First-principles data

r2SCAN+rVV10 run on rubidium copper zirconium sulfide (RbCuZrS3) [Cmcm, #63] finished: density = 4.19 g/cm3, decomposition energy (negative if stable) = -123 meV/atom, cohesive energy of the solid = 4.87 eV/atom
GGA-PBE run on NaAlSiS4 [I-4, #82] finished: density = 2.02 g/cm3, cohesive energy of the solid = 4.03 eV/atom
r2SCAN+U run on rubidium mercury manganese chloride (Rb2HgMnCl6) [Fm-3m, #225] finished: density = 3.83 g/cm3, decomposition energy (negative if stable) = 22 meV/atom
r2SCAN+U run on calcium dysprosium vanadium oxide (CaDyV2O6) [P1, #1] finished: density = 6.06 g/cm3, decomposition energy (negative if stable) = -6 meV/atom
r2SCAN+rVV10 run on TlBiS2 [R-3m] finished: density = 7.41 g/cm3, decomposition energy (negative if stable) = -21 meV/atom, cohesive energy of the solid = 3.26 eV/atom
r2SCAN+rVV10 run on Sc3AlO [P63/mmc] finished: density = 3.53 g/cm3, decomposition energy (negative if stable) = -42 meV/atom, cohesive energy of the solid = 5.44 eV/atom, electronic density of states at the Fermi level N(E_F) = 0.53 per eV per atom
r²SCAN run on Rb2WNF5 [I4mm, #107] finished: density = 4.45 g/cm3, decomposition energy (negative if stable) = 15 meV/atom, cohesive energy of the solid = 4.65 eV/atom
r²SCAN run on manganese copper phosphide (MnCuP) [Pnma, #62] finished: density = 6.15 g/cm3, cohesive energy of the solid = 3.88 eV/atom, electronic density of states at the Fermi level N(E_F) = 0.02 per eV per atom
r²SCAN run on strontium indium lead hydride (SrInPbH) [P6_3mc, #186] finished: density = 6.33 g/cm3, cohesive energy of the solid = 2.76 eV/atom
r²SCAN run on scheelite-type HfSiO4 [I41/a] finished: density = 7.74 g/cm3, decomposition energy (negative if stable) = 71 meV/atom; vs expt.: density = 7.76 g/cm³ (scheelite type)
r2SCAN+U run on Na2Mn2As2O7(AsO4) [P1, #1] finished: density = 3.61 g/cm3, decomposition energy (negative if stable) = 29 meV/atom
r²SCAN run on Re4BC [P-6m2, #187] finished: density = 18.11 g/cm3, decomposition energy (negative if stable) = 7 meV/atom, cohesive energy of the solid = 7.50 eV/atom, electronic density of states at the Fermi level N(E_F) = 0.30 per eV per atom
r²SCAN run on platinum tin telluride (PtSnTe) [P2_13, #198] finished: density = 10.46 g/cm3, decomposition energy (negative if stable) = 14 meV/atom, cohesive energy of the solid = 4.29 eV/atom
GGA-PBE run on Ba2OTe [P4/nmm, #129] finished: density = 5.31 g/cm3, decomposition energy (negative if stable) = -41 meV/atom, cohesive energy of the solid = 4.54 eV/atom
r²SCAN run on intermetallic HfFe5 [P6/mmm, #191] finished: density = 9.27 g/cm3, decomposition energy (negative if stable) = 114 meV/atom, cohesive energy of the solid = 4.97 eV/atom, electronic density of states at the Fermi level N(E_F) = 0.48 per eV per atom
r²SCAN run on intermetallic TaVAl6 [Cmmm, #65] finished: density = 5.41 g/cm3, cohesive energy of the solid = 4.62 eV/atom, electronic density of states at the Fermi level N(E_F) = 0.163 per eV per atom
r²SCAN run on lithium zirconium nitride (LiZr2N3) [R-3m, #166] finished: density = 5.13 g/cm3
r2SCAN+rVV10 run on cesium indium bromide (CsInBr4) [I4_1/a, #88] finished: density = 3.93 g/cm3, decomposition energy (negative if stable) = 47 meV/atom, cohesive energy of the solid = 2.93 eV/atom
GGA-PBE run on barium zirconium borate (BaZr(BO3)2) [R-3, #148] finished: density = 4.26 g/cm3, decomposition energy (negative if stable) = -23 meV/atom, cohesive energy of the solid = 6.87 eV/atom
r2SCAN+rVV10 run on barium nitride (Ba2N3) [P-1, #2] finished: density = 4.68 g/cm3, cohesive energy of the solid = 4.46 eV/atom, electronic density of states at the Fermi level N(E_F) = 0.57 per eV per atom
GGA-PBEsol run on zinc blende aluminum antimonide, biaxially strained by +3% in the (001) plane finished: density = 4.120 g/cm3, mean NN distance = 2.692 Å, shortest center-to-vertex distance in the Al coordination polyhedron = 2.692 Å, distance from Al to its farthest first-shell neighbor = 2.692 Å, relative change in the (001) interplanar spacing = -3.080 %; vs expt.: unstrained AlSb (cubic, F-43m): density = 4.26 g/cm³ (298 K)
r²SCAN run on Pa3Ni3Sn4 [I-43d] finished: density = 10.80 g/cm3, decomposition energy (negative if stable) = -90 meV/atom, cohesive energy of the solid = 5.13 eV/atom, electronic density of states at the Fermi level N(E_F) = 1.05 per eV per atom
GGA-PBEsol run on lutetium indium carbide (Lu2InC) [P6_3/mmc, #194] finished: density = 9.73 g/cm3, electronic density of states at the Fermi level N(E_F) = 0.56 per eV per atom
r²SCAN run on aluminum monoxycarbide (Al2CO) [Pmc2_1, #26] finished: density = 3.07 g/cm3, cohesive energy of the solid = 5.84 eV/atom; vs expt.: Al2CO (wurtzite, P63mc): density = 3.09 g/cm³ (X-ray density)